With r²SCAN, we obtain for Y₂Ir₂Al₃ (space group C2/m) a D(EF) with spin-orbit interaction of 0.44 per eV per atom and a cohesion energy calculated with SO coupling of 5.48 eV per atom.
With r²SCAN, we obtain for Pd₂BiAs (space group P2₁/c) a D(EF) with spin-orbit interaction of 0.44 per eV per atom.
Calculations on LiGdHgPb (space group F4̄3m) with r²SCAN yield a D(EF) with spin-orbit interaction of 0.16 per eV per atom.
With r²SCAN, we obtain for ScHf₃N₂ (space group P3̄m1) a D(EF) with spin-orbit interaction of 0.71 per eV per atom and a cohesion energy calculated with SO coupling of 6.62 eV per atom.